the CsAgO(101)/CsHgF3(110) interface was studied in r2SCAN+rVV10, where its ideal work of separation equals 0.473 J/m^2, its minimum distance across the interface d_min equals 2.05 angstrom and its interface dipole barrier equals -2.71 eV. Within r2SCAN+rVV10, the Ca2Si(011)/CuGaS2(110) interface is found to have an ideal work of separation of 1.58 J/m^2, a minimum distance across the interface d_min of 2.37 angstrom and an interface dipole barrier of -2.50 eV. a bilayer of CoI2 was studied in r2SCAN+rVV10, where its W_sep equals 0.219 J/m^2, its in-plane interlayer spring constant per unit area (k∥) equals 9.4 GPa/nm and its interlayer gap between outermost atomic planes equals 3.543 angstrom. the Sr(0001)/Y3Ge4(001) interface was studied in r2SCAN+rVV10, where its ideal work of separation equals 1.62 J/m^2, its minimum distance across the interface d_min equals 3.04 angstrom and its ΔΦ (Sr relative to Y3Ge4) equals -1.69 eV. the Au(111)/BaCO3(100) interface was studied in r2SCAN+rVV10 (remark: this method failed a lab check: work of separation), where its ideal work of separation equals 0.539 J/m^2. the TiSi2(010) (Cmcm)/body-centered cubic W(110) interface, coincidence cell 3 was studied in r2SCAN+rVV10, where its ideal work of separation equals 4.71 J/m^2, its minimum distance across the interface d_min equals 2.48 angstrom and its ΔΦ (TiSi2 relative to W) equals 0.285 eV. Within r2SCAN+rVV10, the MoC(10-10)/rock-salt NbN(100) interface is found to have an ideal work of separation of 3.78 J/m^2, a minimum distance across the interface d_min of 2.00 angstrom and a ΔΦ (MoC relative to NbN) of 2.46 eV. Within r2SCAN+rVV10, the SrPd2(100)/AgIn5Se8(001) interface (remark: this method failed a lab check: work of separation) is found to have an ideal work of separation of 1.56 J/m^2. Within r2SCAN+rVV10, the TaAs2(10-1)/NbAs2(10-1) interface, coincidence cell 2 is found to have an ideal work of separation of 2.70 J/m^2, a minimum distance across the interface d_min of 2.67 angstrom and a ΔΦ (TaAs2 relative to NbAs2) of -0.0481 eV. Within r2SCAN+rVV10, the hexagonal Co(0001)/Ru7B3(0001) interface is found to have an ideal work of separation of 4.81 J/m^2, a minimum distance across the interface d_min of 2.15 angstrom and a ΔΦ (Co relative to Ru7B3) of -0.0948 eV. Within r2SCAN+rVV10, the SrHg(100)/TiC(100) interface is found to have an ideal work of separation of 1.41 J/m^2, a minimum distance across the interface d_min of 2.74 angstrom and a ΔΦ (SrHg relative to TiC) of -1.69 eV. Within r2SCAN+rVV10, Ir(001) on V2O5(001) (shcherbinaite structure) (remark: this method failed a lab check: a work of adhesion's change between two substrates) is found to have an ideal work of separation of 1.09 J/m^2, a work of adhesion Wad (at most 2γ_metal) of 1.09 J/m^2 and a Young contact angle θY of 134 °. F-43m BN(100) on Cmcm Sr3Sn2O7(100) was studied in r2SCAN+rVV10, where its ideal work of separation equals 1.71 J/m^2, its minimum distance across the interface d_min equals 1.42 angstrom and its interface dipole barrier equals 3.25 eV. Within r2SCAN+rVV10, the Bi2TeO6(110)/ZnCN2(100) interface is found to have an ideal work of separation of 1.20 J/m^2, a minimum distance across the interface d_min of 1.95 angstrom and an interface dipole barrier of -1.15 eV. Within r2SCAN+rVV10, the Ta2Te3(20-1)/Cr2AlC(10-10) interface is found to have an ideal work of separation of 0.52 J/m^2, a minimum distance across the interface d_min of 2.60 angstrom and a ΔΦ (Ta2Te3 relative to Cr2AlC) of 0.32 eV. Within r2SCAN+rVV10, the Ti5Se4(100)/MgTa2O6(101) interface (remark: this method failed a lab check: work of separation) is found to have an ideal work of separation of 0.77 J/m^2.